DFT (r2SCAN) run on YNi2Al10 (space group Cmcm) finished: width of the hyperbolic region = 0.00 eV, average interband contribution to Im(ε) in the 800–2500 nm range = 69
DFT (r2SCAN) run on PrPt4B (space group P6/mmm, No. 191) finished: width of the hyperbolic region = 0.00 eV, average interband contribution to Im(ε) in the 800–2500 nm range = 39